- monoclinic RbPuSnTe₃ (No. 11): DFT-HSE06 theoretical Eg (direct) 1.21 eV
- Ni2GaO4 (Imma): DFT-HSE06 theoretical Eg (direct) 0.93 eV, density 6.07 g/cm3, energy above the lowest-energy combination of other phases 47 meV atom⁻¹